MACE-MPA-0 (machine-learned potential) predicts that hexagonal In2BiYO6 (P-6m2) (superlattice with a 2 + 2 repeat) has a shear modulus (VRH average) of 51.43 GPa, an E_VRH of 137.2 GPa, a Poisson's ratio (Voigt–Reuss–Hill average) of 0.334, an aggregate compressional wave velocity V_P of 5.491 km/s, a S-wave velocity of the polycrystalline material of 2.742 km/s and a θ_D from elastic constants of 370.2 K. PET-OMAD-S (machine-learned potential) predicts that monoclinic WNb2Si4Ge2 (C2) has a shear modulus (VRH average) of 119.2 GPa, an E_VRH of 290.5 GPa, a highest zone-center phonon frequency of the computed cell of 391.7 cm⁻¹, a mixing energy relative to Nb2WSi6 and Nb2WGe6 in the C222 structure of 13.61 meV atom⁻¹, a Poisson's ratio (Voigt–Reuss–Hill average) of 0.219 and an aggregate compressional wave velocity V_P of 6.439 km/s. DFT-PBEsol predicts that MgB2SiO6 (R-3) has a shear modulus (VRH average) of 110.2 GPa, an E_VRH of 271.6 GPa, a single-crystal elastic constant C11 of 445.4 GPa, a single-crystal elastic constant C12 of 110.2 GPa and a single-crystal elastic constant C13 of 64.09 GPa. MACE-MPA-0 (machine-learned potential) predicts that tetragonal Ta2Si3C4Ge (I-4m2) has a shear modulus (VRH average) of 35.31 GPa, an E_VRH of 96.84 GPa, a single-crystal elastic constant C11 of 192.4 GPa, a single-crystal elastic constant C12 of 61.89 GPa, a single-crystal elastic constant C13 of 105.8 GPa and a single-crystal elastic constant C33 of 211.3 GPa. SevenNet-0 (machine-learned potential) gives tetragonal InNi2Zn (P4/mmm) a shear modulus (VRH average) of 27.62 GPa, an E_VRH of 77.73 GPa, a Poisson's ratio (Voigt–Reuss–Hill average) of 0.407, an aggregate compressional wave velocity V_P of 4.457 km/s, a S-wave velocity of the polycrystalline material of 1.762 km/s and a θ_D from elastic constants of 247.3 K. PET-MAD-S 1.6 (machine-learned potential) predicts that rhombohedral Ga3Cs3Sb2AsH3 (R3) has a shear modulus (VRH average) of 17.08 GPa, an E_VRH of 42.81 GPa, a highest zone-center phonon frequency of the computed cell of 1640 cm⁻¹, a mixing energy relative to CsGaSbH and CsGaAsH in the P3m1 structure of -1.742 meV atom⁻¹, a Poisson's ratio (Voigt–Reuss–Hill average) of 0.253 and an aggregate compressional wave velocity V_P of 3.281 km/s. MACE-MPA-0 (machine-learned potential) gives monoclinic RuNaO3 (P21/m) a shear modulus (VRH average) of 21.55 GPa, an E_VRH of 58.05 GPa, a Poisson's ratio (Voigt–Reuss–Hill average) of 0.347, an aggregate compressional wave velocity V_P of 4.509 km/s, a S-wave velocity of the polycrystalline material of 2.182 km/s and a θ_D from elastic constants of 313.5 K. MEAM (force field) predicts that tetragonal NiFe3Co4 (P-4m2) has a shear modulus (VRH average) of 69.95 GPa, an E_VRH of 188.2 GPa, a single-crystal elastic constant C11 of 247.5 GPa, a single-crystal elastic constant C12 of 190.1 GPa, a single-crystal elastic constant C13 of 172.7 GPa and a single-crystal elastic constant C33 of 254.3 GPa. DFT-PBEsol gives rhombohedral Hg6S3Se2Te (R3m) a shear modulus (VRH average) of 14.12 GPa, an E_VRH of 38.88 GPa, a single-crystal elastic constant C11 of 72.90 GPa, a single-crystal elastic constant C12 of 45.23 GPa, a single-crystal elastic constant C13 of 37.85 GPa and a single-crystal elastic constant C33 of 84.98 GPa. PET-OMAD-S (machine-learned potential) predicts that cubic SnAuLa (F-43m) has a shear modulus (VRH average) of 21.17 GPa, an E_VRH of 57.98 GPa, a single-crystal elastic constant C11 of 113.0 GPa, a single-crystal elastic constant C12 of 54.30 GPa, a single-crystal elastic constant C44 of 16.97 GPa and a Poisson's ratio (Voigt–Reuss–Hill average) of 0.369. PET-OMat-S (machine-learned potential) predicts that hexagonal FeV3Hf2 (P63/mmc) has a shear modulus (VRH average) of 37.17 GPa, an E_VRH of 103.0 GPa, a single-crystal elastic constant C11 of 194.0 GPa, a single-crystal elastic constant C12 of 120.4 GPa, a single-crystal elastic constant C13 of 124.4 GPa and a single-crystal elastic constant C33 of 231.9 GPa. PET-OMat-S (machine-learned potential) predicts that tetragonal Ga6HfSc (P4/mmm) has a shear modulus (VRH average) of 34.80 GPa, an E_VRH of 91.65 GPa, a single-crystal elastic constant C11 of 133.5 GPa, a single-crystal elastic constant C12 of 61.23 GPa, a single-crystal elastic constant C13 of 57.21 GPa and a single-crystal elastic constant C33 of 133.1 GPa.